Within r2SCAN+rVV10, Hf3 K2 Mn1 S8 (R3m, No. 160) is found to have a modulus of the hafnium nuclear quadrupole coupling e²Qq/h of 529 MHz and a highest ν_NQR(Hf) of 113 MHz. Within r2SCAN, SrGaF6 (Fm-3m) is found to have a saturation magnetization of 0.074 T and a spin polarization at EF of -100 %. Within r2SCAN+rVV10, Pm-3m RuAl(100) on I-42d CuBSe2(110) (remark: this method failed a lab check: work of separation) is found to have a work per unit area to separate the interface into two free surfaces of 3.59 J m-2. Within r2SCAN, Ca2 Ge4 Ir3 Ti1 (P-4m2, No. 115) is found to have a volume of 18.4 Å3/atom.